Computed values

CoRuIr (Cmcm); r²SCAN; calculated band gap 0.00 eV
rock-salt CrN (Fm-3m); r²SCAN; shear modulus 194 GPa; Young's modulus 470 GPa; vs experiment: Young's modulus 400 GPa (B1-NaCl)
Sr2Cu2O5 (Pbam), conduction-band electrons; HSE06 + SOC; Seebeck coefficient at 900 K (doping 1e+18 per cm³) -174 μV/K; Seebeck coefficient at 900 K (doping 1e+19 per cm³) -196 μV/K; Seebeck coefficient at 900 K (doping 1e+20 per cm³) -221 μV/K; Seebeck coefficient at 900 K (doping 1e+21 per cm³) -89 μV/K
trimanganese silicide (Mn3Si) (Pm-3n); PET-OMat-S (machine-learned potential) (remark: without LO-TO splitting); highest zone-center phonon frequency 389 cm-1
SrCaNCl (P-3m1); GGA-PBEsol; lowest optical phonon at the zone centre (negative if imaginary) 52.13 cm⁻¹; mean electronic relative permittivity 4.773; long-wavelength refractive index (mean over directions) 2.185; birefringence (extraordinary less ordinary index) -0.096
Sr2ThCu2S5 (C2/m); HSE06 (remark: without LO-TO splitting); highest zone-center phonon frequency 332 cm-1
AgBiTeO6 (P-31c); r²SCAN; states at Fermi level with spin-orbit coupling 0.11 per eV per atom
Pb3Nb2HfO9 (P-3m1); r2SCAN+rVV10; formation energy -2.40 eV/atom
Tm on a BAs(001) substrate; r2SCAN with HSE06 band edges (remark: this method failed a lab check: a barrier's change between two contacts on one III–V crystal; this method failed a lab check: a barrier's change between two nitrides or other such compounds on Si or Ge; 4f levels left out); electron barrier 0.99 eV; hole barrier 0.77 eV
La2Rh3Sn (R-3m); r²SCAN; unscreened plasma energy of free electrons 4.20 eV; least unscreened plasma energy over polarisations 3.78 eV; lowest plasmon 12.22 eV; plasmonic quality −ε1/ε2 at 633 nm 0.07; sunlight absorbed by an opaque piece 43 %; daylight through a 10 nm film 25 %
NaLi2CuH4 (I-42m); r²SCAN; volume 9.9 Å³/atom
Sb2Si3O9 (P6_3/m); r2SCAN+rVV10; nearest neighbours (Si–O) 1.61 Å; nearest neighbours (Sb–O) 1.99 Å